| formula | symmetry | system | functional | surface formation energy [J m⁻²] |
|---|---|---|---|---|
| ordered Sr0.5Ca0.5CO3 | Pmc21 | (010) surface | r2SCAN | 0.78 |